DFT results

K3Pb(HF2)F6 in C2/c / r2SCAN meta-GGA / conventional cell volume 867.9 Å³ / number of atoms in the cell 52